Simulation summary

MACE-MPA-0 (machine-learned potential) run on Zr-Co compound Zr4Co (Ibam, #72) (remark: without LO-TO splitting) finished: maximum zone-center phonon frequency (no LO-TO splitting) = 201 cm⁻¹
PBEsol run on Pt4Au3Sn (I4/mmm), on the lattice of Pt4Cu3Sn finished: theoretical band gap = 0.00 eV